Calculations on cubic calcium pyrotantalate (No. 227) with GGA-PBEsol yield a cell volume (88 atoms) of 1129 Å³.

With HSE06+D3(BJ), we obtain for trigonal Pd3TeSe5 (No. 156) a cell volume V (Z = 1) of 172.9 Å³ and a volume per atom of 19.21 Å³.

Calculations on rhombohedral BaRhPd2Ga4 intermetallic (No. 166) with r²SCAN yield a volume of the conventional unit cell (hexagonal axes) of 463.7 Å³, a number of atoms in the cell of 24 and a volume per atom of 19.32 Å³.

Calculations on cubic Ba2PdBi intermetallic (No. 225) with r2SCAN+rVV10 yield a volume of the unit cell (16 atoms) of 546.4 Å³ and a volume per atom of 34.15 Å³.

With DFT-LDA, we obtain for orthorhombic LiPt4Au2Cd intermetallic (No. 47) a unit cell volume of 122.7 Å³ and a number of atoms in the cell of 8.

With r2SCANh, we obtain for tetragonal HgCs2GeO4 (No. 82) a unit cell volume of 314.1 Å³ and a number of atoms in the cell of 16.

With GGA-PBEsol, we obtain for CsCl-type ScMg a unit cell volume (Z = 1) of 45.12 Å³.

With SevenNet-0 (machine-learned potential), we obtain for cubic cesium sodium cadmium fluoride (Cs2NaCdF6) (No. 225) a unit cell volume (Z = 4) of 773.6 Å³.

Calculations on tetragonal cuprous aluminum chloride (No. 82) with HSE yield a cell volume (12 atoms) of 334.3 Å³.

Calculations on trigonal Cd2BeSSe2 (No. 156) with DFT-LDA yield a cell volume V of 110.2 Å³, a number of atoms in the cell of 6 and a volume per atom of 18.36 Å³.

Calculations on rhombohedral Pd3Au intermetallic (No. 166) with EAM (force field) yield a unit-cell volume (hexagonal axes) of 183.3 Å³, a number of formula units Z of 3 and a volume per atom of 15.27 Å³.

Calculations on orthorhombic GaIn4Sb3P2 (No. 44) with GGA-PBEsol yield a unit-cell volume of 584.2 Å³ and a number of formula units Z of 2.

With PET-MAD-S 1.6 (machine-learned potential), we obtain for orthorhombic ordered Hf0.5Zr0.5B2 (No. 71) a volume of the unit cell of 120.4 Å³, a number of atoms in the cell of 12 and a volume per atom of 10.03 Å³.

With DFT-LDA, we obtain for monoclinic copper zinc oxide (CuZn3O4) (No. 12) a volume of the conventional unit cell (16 atoms) of 150.8 Å³.

Calculations on Ga2AlAs2Sb (P3m1) with PET-OMat-S (machine-learned potential) yield a unit cell volume (6 atoms) of 154.5 Å³.

With r2SCAN+rVV10, we obtain for Cr2CH2 (P-3m1) a conventional cell volume (5 atoms) of 36.90 Å³ and a volume per atom of 7.380 Å³.

With vdW-DF2, we obtain for Ti2SiGe (P2/m) a cell volume of 67.67 Å³ and a number of formula units Z of 1.

Calculations on delafossite CuInO2 (R-3m) with PET-OMAD-S (machine-learned potential) yield a unit cell volume (hexagonal axes, 12 atoms) of 163.8 Å³ and a volume per atom of 13.65 Å³.

With r²SCAN, we obtain for tetragonal Y5Au4Al intermetallic (No. 123) a unit cell volume (10 atoms) of 231.8 Å³.

Calculations on orthorhombic Zr2Al intermetallic (No. 70) with r²SCAN yield a conventional cell volume of 1013 Å³ and a number of formula units Z of 16.

Calculations on CaBiO3 (R3) with r²SCAN yield a unit-cell volume (hexagonal axes, Z = 6) of 446.1 Å³ and a volume per atom of 14.87 Å³.

Calculations on trigonal indium aluminum nitride (InAl2N3) (No. 164) with PET-MAD-S 1.6+D3(BJ) (machine-learned potential) yield a cell volume of 138.6 Å³, a number of formula units Z of 2 and a volume per atom of 11.55 Å³.

Calculations on orthorhombic OsNi2Sn7 intermetallic (No. 42) with GGA-PBE yield a volume of the conventional unit cell (80 atoms) of 1680 Å³.

Calculations on CrMn2Al5 (I4/mmm) with GGA-PBEsol yield a cell volume V (16 atoms) of 216.0 Å³.

With HISS, we obtain for monoclinic ZrGe3O8 (No. 3) a unit cell volume (Z = 1) of 116.4 Å³.

With r2SCAN+rVV10, we obtain for tetragonal lithium orthothiophosphate (No. 121) a conventional cell volume (16 atoms) of 307.6 Å³ and a volume per atom of 19.22 Å³.

With r²SCAN, we obtain for tetragonal platinum scandium nitride (PtSc6N4) (No. 139) a volume of the unit cell of 299.0 Å³, a number of atoms in the cell of 22 and a volume per atom of 13.59 Å³.

Calculations on Cu2ZnSiS4 (Pc) with r²SCAN yield a cell volume V (Z = 2) of 286.8 Å³.

With PET-OMat-S (machine-learned potential), we obtain for orthorhombic tantalum molybdenum tungsten boride (TaMoW2B2) (No. 65) a volume of the unit cell of 305.8 Å³, a number of formula units Z of 4 and a volume per atom of 12.74 Å³.

With r²SCAN, we obtain for LiZr4In (Cmmm) a unit cell volume (Z = 2) of 264.3 Å³.

With vdW-DF2, we obtain for cubic silicon diphosphate (No. 205) a cell volume (40 atoms) of 467.6 Å³.

Calculations on K2Hg3O4 (C2/m) with r²SCAN yield a cell volume V of 384.8 Å³, a number of formula units Z of 2 and a volume per atom of 21.38 Å³.